Simulation summary

Calculations on Ni₈Sb₁₁Te₅ [R3] with DFT-r2SCAN yield a formation energy of -0.18 eV/atom.